First-principles data

r²SCAN predicts that Y₅Zn₂Sn (space group I4/mcm) has a formation energy per atom of -0.5 eV/atom.
r2SCAN+SOC gives BaRhIrCu (space group R3m) a spin magnetisation of 0.13 T.
GGA-PBEsol gives UFe₆Ge₆ (space group P6/mmm) a density of states N(E) averaged over approximately EF ± 0.4 eV of 1.281 states/eV per atom, a spin polarization near the Fermi level of -9.74 %, a modulus of rigidity (Hill average) of 68.96 GPa, an E_VRH of 181.2 GPa, a single-crystal elastic constant C11 of 264.0 GPa and a single-crystal elastic constant C12 of 129.9 GPa.
r²SCAN gives Rh₄Pt₅Cu (space group P4/mmm) a C11 of 410 GPa, a C12 of 151 GPa, a C13 of 194 GPa, a C33 of 325 GPa, a C44 of 130 GPa and a C66 of 86.8 GPa.
r²SCAN gives Na2Cd2O3 (space group P21/c) an energy above the ground-state hull of 26 meV/atom, a cohesive energy of 3.13 eV/atom and a density ρ of 4.96 g/cm³.
r2SCAN+rVV10 gives amorphous In75Hf20Ga5 oxide (remark: a learned potential made the glass; this method failed its lab check; its conductivities tend to be low) a thermal conductivity (Allen-Feldman, 300 K) of 0.812 W/mK and a thermal diffusivity D at T = 300 K of 0.324 mm²/s.
r²SCAN predicts that Ta5Si (space group Cmmm) has a plasma frequency ωp of 3.8 eV, a Fermi velocity vF (rms) of 0.43 ×10⁶ m/s, an electronic density of states N(EF) for both spin directions of 0.51 per eV per atom, a λep of 0.44, a transport EPC parameter of 0.43 and a phonon energy at which the cumulative transport electron-phonon coupling reaches half its total of 14 meV.
r2SCAN+rVV10 gives In3S4 (space group R-3m) (remark: metallic, and in good metals electrons carry most of the heat) a B/G ratio of 2.07, a longitudinal wave velocity of 3.81 km s⁻¹, a vt of 2.06 km s⁻¹, an average speed of sound of 2.30 km s⁻¹, a Debye temperature (ΘD) of 244 K and a κL,min of 0.56 W/mK.
HSE gives MnInMoF6 (space group P-31c) an electronic part of the relative permittivity (εel) of 2.55, a real part of the refractive index of 1.60, an optical birefringence of 0.021, a reflectance R (hν < Eg) of 0.053 and an electronic contribution to the polarizability of 13.0 Å³ per formula unit.
strained cells' levels (r2SCAN, without spin-orbit coupling) predicts that byströmite (MgSb₂O₆) has a CBM deformation potential E_def of 9.2 eV.
r²SCAN gives Mn₂Fe₃Al₄ (space group I4/mmm) (treated as non-magnetic) a density ρ of 6.22 g/cm³, a cohesive energy of 3.92 eV/atom and a DOS at EF of 1.084 per eV per atom.
HSE gives C₁₃H₁₃NOS (space group Pc) a calculated smallest direct band-gap energy Eg,dir of 4.33 eV and a calculated band gap including spin-orbit coupling of 4.33 eV.
r²SCAN predicts that a (103)-oriented surface of Cd₂OTe (space group I4̄2d) has a surface energy of 0.5 J/m^2.
r²SCAN gives La₂RhAu₃Ge₄ (space group P4̄m2) a C_abs/V of a small sphere in water (400–700 nm) of 18 μm²/μm³ and a C_abs/V of a small sphere in water (700–1350 nm) of 6.5 μm²/μm³.
r²SCAN predicts that Zr₂Au₃Al₂ (space group C2/m) has a shortest Au–Al bond length of 2.54 angstrom and a shortest Zr–Al bond length of 2.88 angstrom.
OFR2 gives RuSi (space group P4/nmm) (in the PtSi lattice) a net magnetic moment μ of 0.2 μB/atom.
r2SCAN+rVV10 predicts that Cu₂CdSiTe₂Se₂ (space group Fmm2) has a volume of 25 A^3/atom.
BEEF-vdW gives LaFeSe3 (space group Pnma) (spins ferromagnetic) a net magnetic moment μ of 0.7 μB/atom.
r²SCAN predicts that La₄Cu₃Si₃I (space group P6̄m2) has an average surface energy of the equilibrium crystal shape of 0.74 J/m^2, a percentage of total facet area from the dominant form in the equilibrium morphology of 49 %, a flatness of the Wulff construction of 2.42, an elongation of the Wulff polyhedron of 1, an ECS sphericity of 0.83 and a 5 nm particle formation energy of -0.664 eV/atom.
r²SCAN predicts that LaRh6Ge3Sb (space group P-6m2) has a mean atoms-in-molecules (AIM) charge on La of 1.59 e, a mean atoms-in-molecules (AIM) charge on Rh of -0.47 e, a mean atoms-in-molecules (AIM) charge on Ge of 0.20 e and a mean atoms-in-molecules (AIM) charge on Sb of 0.65 e.
r²SCAN predicts that Ag₂Pt₃O₈ (space group C2/m) has a calculated band gap including spin-orbit coupling of 0.00 eV.
r²SCAN gives SrMgIr (space group Pnma) a magnitude of the Mg quadrupole coupling constant of 1.34 MHz and a highest ν_NQR(Mg) of 0.368 MHz.
GGA-PBEsol gives ordered Cd₀.₂₅Hg₀.₂₅Zn₀.₅Te (space group P4̄m2) a minimum optical phonon frequency ω_min at the Γ point (imaginary modes negative) of 27.04 1/cm.
r²SCAN predicts that O vacancy in amorphous SrTiO3 (mean over sites) (remark: the same calculation in HSE06 failed its lab check; a learned potential made the glass) has a (+2/+1) level relative to the valence band maximum of 3.01 eV, a (+1/0) level relative to the valence band maximum of 3.25 eV and a (+2/0) level relative to the valence band maximum of 3.13 eV.